Q: What does r²SCAN+rVV10 with HSE06 band edges give for F on the O site (F_O) in C6H6NNaO3S in #14 (4e site (0.09, 0.24, 0.46), in equilibrium with the decomposition products of the host)?
A: The formation energy ΔE_f with the Fermi level at the center of the bandgap is 1.68 eV.

Task: estimate the r²SCAN with HSE06 band edges result for O vacancy in Mo2O4(P2O7) in Pnma (site 4c at 0.05 0.25 0.08, in the growth that favours it most) (remark: further charges may be stable).
Answer: formation energy ΔE_f with the Fermi level at the center of the bandgap 0.45 eV

Q: What does r²SCAN+rVV10 with HSE06 band edges give for Nb on Cu's site in sulvanite Cu3NbTe4 in P-43m (in the growth that favours it most)?
A: The formation energy ΔE_f with the Fermi level at the center of the bandgap is 1.89 eV.

Task: estimate the r²SCAN with HSE06 band edges result for a Rb-on-Sm antisite defect (Rb_Sm) in RbSmO2 in #166 (under the most favorable growth conditions for the defect) (remark: further charges may be stable).
Answer: formation energy ΔE_f with the Fermi level at the center of the bandgap 0.12 eV

Task: estimate the r²SCAN+rVV10 with HSE06 band edges result for Sb on the Sn site (Sb_Sn) in Ag2SnSe3 in #44 (under the most favorable growth conditions for the defect).
Answer: formation energy ΔE_f with the Fermi level at the center of the bandgap 0.53 eV

Q: What does r²SCAN with HSE06 band edges give for Zr on the Y site (Zr_Y) in Y3CuSiS7 in #173 (under the most favorable growth conditions for the defect) (remark: further charges may be stable)?
A: The formation energy ΔE_f with the Fermi level at the center of the bandgap is 0.50 eV.

Q: What does r²SCAN with HSE06 band edges give for Tl on the Pb site (Tl_Pb) in PbTi3O7 in #11 (under the most favorable growth conditions for the defect)?
A: The formation energy ΔE_f with the Fermi level at the center of the bandgap is 0.45 eV.

Q: What does r²SCAN with HSE06 band edges give for C on the P site (C_P) in CdGaPS in #160 (under the most favorable growth conditions for the defect)?
A: The formation energy ΔE_f with the Fermi level at the center of the bandgap is 2.10 eV.

Task: estimate the r²SCAN+rVV10 with HSE06 band edges result for the Se self-interstitial (Se_i) in Mo2Se3S in #156 (under the most favorable growth conditions for the defect).
Answer: formation energy ΔE_f with the Fermi level at the center of the bandgap 3.73 eV

Q: What does r²SCAN with HSE06 band edges give for Li on the Ca site (Li_Ca) in CaAgSb in #62 (under the most favorable growth conditions for the defect) (remark: Its formation energy is below zero at every Fermi level, so either the crystal takes up this defect in bulk, or a competing phase that would limit it isn't listed)?
A: The formation energy ΔE_f with the Fermi level at the center of the bandgap is -0.37 eV.

Task: estimate the r²SCAN with HSE06 band edges result for C on O's site in CaH2P2O7 in C2/c (site 4e at 0 0.53 0.25, in the growth that favours it most) (remark: further charges may be stable).
Answer: formation energy ΔE_f with the Fermi level at the center of the bandgap 5.28 eV

Q: What does r²SCAN with HSE06 band edges give for Ba on the K site (Ba_K) in KNa2O(OH) in #107 (under the most favorable growth conditions for the defect)?
A: The formation energy ΔE_f with the Fermi level at the center of the bandgap is 0.12 eV.

Task: estimate the r²SCAN+rVV10 with HSE06 band edges result for In vacancy in ScInSe2 in R3m (in the growth that favours it most).
Answer: formation energy ΔE_f with the Fermi level at the center of the bandgap -0.20 eV

Task: estimate the r²SCAN with HSE06 band edges result for a vacant Cu site (Va_Cu) in orthorhombic BaCu2Se2 (Wyckoff position 4c at (0.06, 0.25, 0.89), growth conditions giving the defect its lowest formation energy).
Answer: formation energy ΔE_f with the Fermi level at the center of the bandgap -0.41 eV

Task: estimate the r²SCAN+rVV10 with HSE06 band edges result for a vacant F site (Va_F) in ZrSnF6 in #13 (4g (0.11, 0.2, 0.03), in the defect's most favourable growth limit) (remark: further charges may be stable).
Answer: formation energy ΔE_f with the Fermi level at the center of the bandgap 0.78 eV

Task: estimate the r²SCAN with HSE06 band edges result for Sm on the Pr site (Sm_Pr) in praseodymium oxytelluride (Pr2O2Te) in #139 (under the most favorable growth conditions for the defect).
Answer: formation energy ΔE_f with the Fermi level at the center of the bandgap 0.10 eV